chalcopyrite BeSnAs2
functional: strained cells' levels (r²SCAN, without spin-orbit coupling)
deformation potential constant for holes: 2.2 eV

tetragonal KSi (space group #142)
functional: strained cells' levels (r²SCAN, without spin-orbit coupling)
deformation potential constant for holes: 1.3 eV

monoclinic HgCd2S3 (space group #9)
functional: strained cells' levels (r²SCAN, without spin-orbit coupling)
deformation potential constant for holes: 2.2 eV

orthorhombic Mg3CdSb8 (space group #21), temperature: 600, bands: hse06, carriers: holes, doping: 19
functional: strained cells' levels (r²SCAN, without spin-orbit coupling)
deformation potential constant for holes: 1.2 eV

orthorhombic NaCdSb (space group #62), temperature: 900, bands: hse06, carriers: holes, doping: 19
functional: strained cells' levels (r²SCAN, without spin-orbit coupling)
deformation potential constant for holes: 1.3 eV

rhombohedral MgCdTeSe (space group #160)
functional: strained cells' levels (r²SCAN, without spin-orbit coupling)
deformation potential constant for holes: 2.6 eV